DFT results

arsenopyrite-type rhodium diphosphide (P2₁/c) | DFT-LDA | unit-cell volume (Z = 4): 175.7 Å³
Mg₄Pt₂InAl (P6̄m2) | r2SCAN meta-GGA | unit-cell volume: 149.5 Å³ | number of atoms in the cell: 8
Ti₃N₂H (P3̄m1) | r2SCAN meta-GGA | unit-cell volume: 56.64 Å³ | number of atoms in the cell: 6
CsRbYTlCl6 (F-43m) | DFT (PBEsol) | unit-cell volume (40 atoms): 1398 Å³ | volume per atom: 34.95 Å³
CdCl2-type nickelous chloride (R3̄m) | r2SCAN+D3 | unit-cell volume (hexagonal axes, Z = 3): 177.5 Å³
In₃GaS₆ (R3) | PET-OMat-S (machine-learned potential) | unit-cell volume (hexagonal axes): 655.3 Å³ | number of formula units Z: 3
MgZn₂S₂Se (P3m1) | SevenNet-0 (machine-learned potential) | unit-cell volume (12 atoms): 267.8 Å³
Sc4SiTe3 (P2/c) | r2SCAN meta-GGA | unit-cell volume: 391.2 Å³ | number of formula units Z: 2
Cs₃Ta₂NbO₉ (Cmmm) | HSE06 hybrid DFT | unit-cell volume: 412.9 Å³ | number of atoms in the cell: 30
Ba2ZnSb2 (Ibam) | PET-MAD-S 1.6+D3(BJ) (machine-learned potential) | unit-cell volume: 700.6 Å³ | number of atoms in the cell: 20 | volume per atom: 35.03 Å³
CaZnAgIn (F-43m) | r2SCAN+SOC | unit-cell volume (16 atoms): 333.5 Å³
Cs₂ThBr₆ (Fm3̄m) | HSE06 hybrid DFT | unit-cell volume (36 atoms): 1518 Å³